{"formula": "Rh5Be6Zn", "sg": "Immm", "xc": "r²SCAN", "mean imaginary dielectric constant ε₂ due to interband transitions at wavelengths of 800 to 2500 nm": 30}
{"formula": "Rh2Si on Si(001), with segregated W", "xc": "r²SCAN", "specific interfacial energy [J m⁻²]": 0.53}
{"formula": "Ca2FeReO6", "sg": "P21/c", "xc": "r²SCAN", "remark": "37% if the elements aren't told apart", "area fraction of the dominant facet family in the Wulff shape [%]": 21}
{"formula": "Cu₃Ga₂IrO₆", "sg": "#193", "xc": "r²SCAN", "magnetic moment [Bohr magnetons per atom]": 0.00}
{"formula": "half-Heusler LiAlSi", "case": "temperature: 300, mass of: Al, mass: 69.7", "xc": "Boltzmann equation in r²SCAN, with Al's mass set to 69.7", "r2SCAN Boltzmann-transport lattice thermal conductivity κ_lat at 300 K, averaged over x, y and z, with the mass of one element artificially changed [W/(m·K)]": 17.73, "r2SCAN Boltzmann-transport lattice thermal conductivity κ_l along the best-conducting direction at 300 K after mass substitution on one element [W/(m·K)]": 17.73, "κ_lat along the lowest-conductivity axis (T = 300 K, BTE, r²SCAN, mass of one atomic species changed) [W/(m·K)]": 17.73, "r2SCAN-BTE phonon thermal conductivity anisotropy factor (highest/lowest direction) at 300 K after changing the atomic mass of one element": 1.00, "κ_lat (avg., isotopically pure, 300 K, r2SCAN-BTE, mass of one element modified) [W/(m·K)]": 17.80, "mean fractional linewidth ⟨Γ/ω⟩ at T = 300 K from the phonon BTE (r2SCAN, one element assigned a different mass) [%]": 1.31}
{"formula": "Hf₂Ta₄N₃", "sg": "#136", "xc": "r²SCAN", "magnetic moment [Bohr magnetons per atom]": 0.00}
{"formula": "YV₄Fe₈", "sg": "#139", "xc": "r²SCAN", "average Bader charge of Y [e]": 1.64, "average Bader charge of V [e]": 0.65, "average Bader charge of Fe [e]": -0.53}
{"formula": "InLaAu₂Zn₂", "sg": "#12", "xc": "LDA", "volume [Å³ per atom]": 19.8}
{"formula": "ordered Mg₀.₁₂₅Cd₀.₈₇₅Te", "sg": "#216", "xc": "r²SCAN+rVV10", "nearest-neighbour Mg–Te distance [Å]": 2.79, "nearest-neighbour Cd–Te distance [Å]": 2.82}
{"formula": "BaSrGe₄O₆", "sg": "#38", "xc": "HSE", "electron effective mass [m_e]": 0.34}
{"formula": "YAuBi₂", "sg": "#123", "case": "Sn replacing Bi, 1 out of 16", "xc": "GGA-PBEsol", "ΔE_sub [eV]": -0.19}
{"formula": "BaCuN", "sg": "#131", "xc": "r²SCAN", "hyperbolic window width [eV]": 0.04, "mean imaginary dielectric constant ε₂ due to interband transitions at wavelengths of 800 to 2500 nm": 3.0}
{"formula": "NiGa2S4", "sg": "C2/m", "case": "-1.5% uniaxial strain along [010]", "xc": "PBEsol+DMFT", "maximum PM-phase persistent d-shell moment [μ_B]": 1.766, "largest instantaneous d-shell magnetic moment [μ_B]": 1.843}
{"formula": "In₄Al₄P₅Sb₃", "sg": "#6", "case": "neutral Sb on the P site (site 5 of 5), 64-atom simulation cell, with respect to the elemental phases", "xc": "mBEEF", "remark": "doubtful: it includes the strain energy of another functional's geometry", "E_form [eV]": 0.68}
{"formula": "film of c-BN (110) on BaMoO₄ (112)", "xc": "r²SCAN+rVV10", "W_sep [J m⁻²]": 0.98, "shortest interfacial contact distance [Å]": 1.47, "interfacial dipole shift [eV]": 1.55}
{"formula": "CaIn2N2", "sg": "R-3m", "xc": "strained cells' levels (r²SCAN, without spin-orbit coupling)", "hole deformation potential [eV]": 3.3}
{"formula": "orthorhombic La₂TiO₅", "case": "Mn replacing Ti, optimal growth conditions for forming the defect", "xc": "r²SCAN with HSE06 band edges", "remark": "further charges may be stable", "defect formation energy at the valence band maximum (q = +2) [eV]": -1.93, "defect formation energy at the valence band maximum (q = -1) [eV]": 2.99, "defect formation energy at the valence band maximum (q = -2) [eV]": 6.25}
{"formula": "DyPdSn", "sg": "Pnma", "xc": "r²SCAN", "bulk modulus B [GPa]": 102}
{"formula": "PtAu₄Mg₄", "sg": "#139", "xc": "EAM (force field)", "remark": "doubtful: it relaxed to a cell whose proportions differ from the given one's by over 8%", "volume [Å³ per atom]": 18.3}
{"formula": "CuAu-I ordered In₀.₅Ga₀.₅As", "sg": "#115", "case": "complex of H at an interstitial site and Te replacing As, ordered alloy structure", "xc": "HSE", "remark": "the host may rearrange around Te_As–H_i(0)", "(2+/0) defect level above the top of the valence band [eV]": 0.29, "(2+/0) defect level below the bottom of the conduction band [eV]": 0.33}
{"formula": "LiCu₂AgZrSe₄", "sg": "#111", "case": "under +4.5% shear between [001] and [100]", "xc": "r²SCAN", "computed lowest direct bandgap [eV]": 1.833}
{"formula": "Ga₂TeSe₂", "sg": "#109", "case": "N replacing Te", "xc": "r²SCAN+rVV10 with HSE06 band edges", "emission FWHM at 300 K for electron capture in charge state 0 [eV]": 0.36}
{"formula": "scandium oxyiodide (ScOI)", "sg": "#12", "xc": "r²SCAN+D3(BJ)", "computed lowest direct bandgap [eV]": 2.427}
{"formula": "Zr₅AuBi₃", "sg": "#193", "xc": "r²SCAN", "volume [Å³ per atom]": 22.6}
{"formula": "thorium nitride fluoride (ThNF)", "sg": "#166", "case": "N monovacancy", "xc": "DD-RSH-CAM", "(3+/2+) defect level above the top of the valence band [eV]": 1.34, "(3+/2+) defect level below the bottom of the conduction band [eV]": 2.59}
{"formula": "CuAl₂Si₂O₇F₂", "sg": "#62", "case": "T = 600 K", "xc": "r²SCAN", "lattice component of thermal conductivity (κ_l) [W/(m·K)]": 6.3, "phonon thermal conductivity of the isotopically pure crystal [W/(m·K)]": 6.4, "κ_lat (grain size 100 nm) [W/(m·K)]": 4.7, "lattice thermal diffusivity [mm²/s]": 1.8, "constant-volume volumetric heat capacity ρc_v [MJ/(m³ K)]": 3.42, "anharmonic phonon linewidth as a percentage of phonon frequency (weighted by heat capacity)": 1.9}
{"formula": "Ba₂PaWO₆", "sg": "#225", "xc": "r²SCAN+U shifted to the HSE06 gap", "long-wavelength refractive index": 2.26, "clamped-ion dielectric permittivity ε(∞)": 5.11, "refractive index at 589 nm": 2.48, "direct absorption edge (α = 1 μm⁻¹) [eV]": 2.25, "computed excess of the optical onset over the energy gap [eV]": 0.76, "direct absorption edge (α = 10 μm⁻¹) [eV]": 2.84}
{"formula": "TaNb₂W₈", "sg": "#12", "xc": "HSE", "DOS near E_F (about ±0.4 eV) [states/eV per atom]": 0.347}
{"formula": "KAg₃Sn₄Ge₃Si₃As₁₂", "sg": "#1", "xc": "AMSET without the carriers' screening of phonons (r²SCAN's bands fitted to HSE06's, with spin-orbit coupling)", "hole mobility at 300 K (AMSET) [cm² V⁻¹ s⁻¹]": 90, "maximum p-type power factor at 300 K from AMSET [μW/(cm K²)]": 18.7, "AMSET-predicted Seebeck coefficient α at n_h = 10¹⁹ cm⁻³ and T = 300 K [μV/K]": 333, "peak p-type ZT at 300 K with an assumed lattice thermal conductivity": 0.43, "hole mobility μ_h at 300 K along the second-highest-mobility axis (AMSET) [cm² V⁻¹ s⁻¹]": 68, "intrinsic hole–polar-phonon scattering rate at 300 K [per ps]": 27.5}
{"formula": "CrV3O9", "sg": "C2/c", "xc": "r²SCAN+U", "ΔE_hull [meV atom⁻¹]": 16, "D_calc [g/cm^3]": 2.97}
{"formula": "SrPd", "sg": "#194", "xc": "r²SCAN", "volume-specific absorption cross-section σ_abs/V of a small sphere in H₂O (400–700 nm) [μm²/μm³]": 26, "volume-specific absorption cross-section σ_abs/V of a small sphere in H₂O (700–1350 nm) [μm²/μm³]": 9.6}
{"formula": "Ba₂BiScO₅", "sg": "#36", "xc": "r²SCAN", "remark": "has imaginary modes", "clamped-ion dielectric permittivity ε(∞)": 4.68, "RI": 2.16, "Δn": 0.192, "reflectance in the transparent region below the gap": 0.135, "electronic contribution to the polarizability [Å³ per formula unit]": 20.1, "ω_LO,max [cm⁻¹]": 628}